Crystal; Symmetry; Case; Method; Remark; Result
LaRhTeO6; P-31c; -; r²SCAN+rVV10; -; "shear elastic modulus 53 GPa; Young's modulus 143 GPa"
(CNS3Br)(AsF6); P-1; -; r²SCAN+rVV10; -; me* 12.00 mₑ
TlAg2MoCl8; P-1; -; r²SCAN+U+rVV10; -; Mo-site μ_spin magnitude (incl. SOC) 2.12 μB
Mn2Pt4Zn3; C2/m; -; DFT (r2SCAN); -; "Mn 3d PDOS per atom integrated over occupied states 5.5; EF-referenced center of mass of the occupied Mn 3d partial DOS -3.29 eV; Pt 5d PDOS per atom integrated over occupied states 9.2; EF-referenced center of mass of the occupied Pt 5d partial DOS -3.53 eV; Zn 3d PDOS per atom integrated over occupied states 10; EF-referenced center of mass of the occupied Zn 3d partial DOS -7.52 eV"
CaCuAl; I4/mmm; (100) surface, 6.5 Å film; optB86b-vdW; doubtful; vacuum work function 3.44 eV
Si (111) with a Ta2Si overlayer, with Se segregation; -; -; r²SCAN with HSE06 band edges; this method failed its lab check; "Schottky barrier height for electrons 0.37 eV; Schottky barrier height for holes 0.75 eV"
MgZr2C; R3m; -; DFT (r2SCAN); -; formation energy from the elements -0.56 eV atom⁻¹
C13H19NO3; P-1; -; r²SCAN+SOC; -; "SOC-induced valence-band spin splitting 0.00 meV; k-linear spin-splitting coefficient of the valence band 0.00 eV Å; conduction-band spin splitting 0.00 meV; k-linear conduction-band spin-splitting coefficient 0.00 eV Å"
GeTe; Pnma; -; HSE06+SOC; -; "intrinsic Seebeck coefficient along the c axis at room temperature 788 uV/K; intrinsic Seebeck coefficient along the c axis at 600 K 459 uV/K; intrinsic Seebeck coefficient along the c axis at 900 K 327 uV/K"
BiS2 (bismuth disulfide); P21; holes; r²SCAN+SOC; The undoped crystal's own electrons and holes change the coefficient by 10 μV/K or more up to 10¹⁸ per cm³ at 600 K and up to 10¹⁹ at 900 K, and the second set's often at heavier doping and lower temperature too. Those values, of which some even have their sign reversed, hang on the gap, and on giving electrons and holes the same relaxation time. r2SCAN usually makes a gap too narrow. HSE06 gives these bands a gap of 0.96 eV; "Seebeck coefficient α for a doping density of 1e+18/cm³ at 600 K 664 uV/K; Seebeck coefficient α for a doping density of 1e+19/cm³ at 600 K 495 uV/K; Seebeck coefficient α for a doping density of 1e+20/cm³ at 600 K 300 uV/K; Seebeck coefficient α for a doping density of 1e+21/cm³ at 600 K 118 uV/K"
Li3AmS3; R-3; -; DFT (r2SCAN); -; "electric field gradient Vzz at Li -0.04 ×10²¹ V/m²; electric field gradient Vzz at S -1.91 ×10²¹ V/m²; asymmetry parameter of the electric field gradient at S 0.40; absolute value of the nuclear quadrupole coupling constant of sulfur 3.20 MHz; maximum sulfur nuclear quadrupole resonance (NQR) frequency 1.64 MHz"
Ca8RhAg2; C2/m; -; DFT (r2SCAN); -; "plasma energy ħω_p 3.14 eV; root-mean-square Fermi velocity 3.74 ×10⁵ m/s; product of resistivity and mean free path 20.4 ×10⁻¹⁶ Ω m²; plasma frequency along the direction where it is lowest 2.81 eV; maximum Drude plasma frequency 3.30 eV; ρλ along the most favorable axis 18.6 ×10⁻¹⁶ Ω m²"
MgIn2SeS2Te; P1; -; DFT (r2SCAN); -; formation energy from the elements -0.89 eV atom⁻¹
Ni3Ti3Te2O16; Cm; -; hybrid DFT (HSE06); -; "high-frequency relative permittivity 5.02; refractive index n 2.24; refractive index anisotropy (Δn) 0.391; optical reflectivity at photon energies below Eg 0.146; electronic polarizability volume 37.6 Å³ per formula unit"
AgBi2; C2/m; -; r²SCAN+rVV10; -; density of states at the Fermi energy 0.41 per eV per atom
KLi2Bi3S6; C2/m; -; r²SCAN shifted to the HSE06 gap; -; "computed optical absorption onset relative to Eg 0.57 eV; direct-transition absorption onset at α = 10 × 10⁴ cm⁻¹ 3.08 eV; α_direct at λ = 589 nm 0.00 per μm; ideal solar cell efficiency for a 0.5 μm thick absorber with direct absorption only 11.4 %"